DFT results

Calculations on the 121Sb Mössbauer spectrum of CrSbI6 (C2) with r²SCAN+rVV10 yield an isomer shift (IS) at the Sb site relative to InSb of -8.42 mm/s, a Sb Mössbauer quadrupole coupling constant e²qQ of -0.23 mm/s, an electric field gradient V<sub>zz</sub> at Sb of 0.53 ×10²¹ V/m² and an electric field gradient asymmetry η at the antimony nucleus of 0.74. Calculations on the 121Sb nuclear gamma resonance (NGR) spectrum of TlGeSbO<sub>6</sub> (P-31c) with r2SCAN meta-GGA yield an isomer shift (IS) at the Sb site relative to InSb of 8.05 mm/s, a Sb Mössbauer quadrupole coupling constant e²qQ of -2.46 mm/s, an electric field gradient V<sub>zz</sub> at Sb of 5.62 ×10²¹ V/m² and an electric field gradient asymmetry η at the antimony nucleus of 0.00. With r2SCAN meta-GGA, we obtain for the 121Sb nuclear gamma resonance (NGR) spectrum of Ag<sub>5</sub>SbS<sub>6</sub> (C2/m) an isomer shift (IS) at the Sb site relative to InSb of 0.52 mm/s, a Sb Mössbauer quadrupole coupling constant e²qQ of -0.65 mm/s, an electric field gradient V<sub>zz</sub> at Sb of 1.48 ×10²¹ V/m² and an electric field gradient asymmetry η at the antimony nucleus of 0.71. Calculations on the 121Sb nuclear gamma resonance (NGR) spectrum of Ti<sub>5</sub>SiSb<sub>3</sub> (P6<sub>3</sub>/mcm) with r2SCAN meta-GGA yield an isomer shift (IS) at the Sb site relative to InSb of 1.81 mm/s, a Sb Mössbauer quadrupole coupling constant e²qQ of 4.52 mm/s, an electric field gradient V<sub>zz</sub> at Sb of -10.3 ×10²¹ V/m² and an electric field gradient asymmetry η at the antimony nucleus of 0.66. With r²SCAN+rVV10, we obtain for the 121Sb nuclear gamma resonance (NGR) spectrum of CsRb<sub>4</sub>CuSb<sub>2</sub> (R-3m) an isomer shift (IS) at the Sb site relative to InSb of 1.17 mm/s, a Sb Mössbauer quadrupole coupling constant e²qQ of -0.26 mm/s, an electric field gradient V<sub>zz</sub> at Sb of 0.58 ×10²¹ V/m² and an electric field gradient asymmetry η at the antimony nucleus of 0.00. With r²SCAN+rVV10, we obtain for the 121Sb Mössbauer spectrum of ZnInSb (Pnma) an isomer shift (IS) at the Sb site relative to InSb of -0.28 mm/s, a Sb Mössbauer quadrupole coupling constant e²qQ of -1.80 mm/s, an electric field gradient V<sub>zz</sub> at Sb of 4.11 ×10²¹ V/m² and an electric field gradient asymmetry η at the antimony nucleus of 0.23. Calculations on the 121Sb nuclear gamma resonance (NGR) spectrum of Ti<sub>2</sub>FeSb (P2<sub>1</sub>/m) with r2SCAN meta-GGA yield an isomer shift (IS) at the Sb site relative to InSb of 2.39 mm/s, a Sb Mössbauer quadrupole coupling constant e²qQ of -4.13 mm/s, an electric field gradient V<sub>zz</sub> at Sb of 9.43 ×10²¹ V/m² and an electric field gradient asymmetry η at the antimony nucleus of 0.15.